First-principles data

Compound	Space group	Method	400–700 nm absorption cross section per volume of a sphere in water in the small-particle limit [μm²/μm³]	700–1350 nm absorption cross section per volume of a sphere in water in the small-particle limit [μm²/μm³]
Zn₆Au₅Ru	Cmmm, #65	r2SCAN meta-GGA	18	3.9